DFT results

Crystal, Symmetry, Method, net magnetic moment μ [μ_B/atom]
GeSe, "Pmmn, No. 59", r2SCAN+rVV10, 0.0
NiKO2, "P41212, No. 92", HSE06, 0.0
OsCr3O6F2, "P2, No. 3", r2SCAN+rVV10, 0.5
RaY2NiO5, Immm, r2SCAN+U, 0.0